Computed values

crystal; symmetry; system; method; linear specific heat coefficient γ [mJ/(mol K²)]
Al3 Cu1 Ti1; #156; -; PBEsol+DMFT; 8.180
Ag1 Co8; #139; -; PBEsol+DMFT; 402.93
C3 Hf2 Nb1; #164; -; PBEsol+DMFT; 3.888
Hf1 Ti1 Zn1; #129; -; PBEsol+DMFT; 8.181
Al1 Cu2 Rh1; #25; -; PBEsol+DMFT; 4.400
Ir3 La2 Ni1 P4; #115; -; PBEsol+DMFT; 13.95
Fe1 Mn1; #65; -; PBEsol+DMFT; 14.380
V3Al2C2N3; R3m; -; PBEsol+DMFT; 15.44
Co2 Ga1 Hf2 Pt2 Zn1; #115; [110] axis strained uniaxially by +1.5%; PBEsol+DMFT; 48.208
Co6 Pd1(100) surface; #139; 5.1 Å thin film; PBEsol+DMFT; 294.84
Pd6 Sb1 Ta1; #123; -; PBEsol+DMFT; 12.232
B20 chromium monogermanide (CrGe); #198; [111] axis strained uniaxially by +0.75%; PBEsol+DMFT; 13.496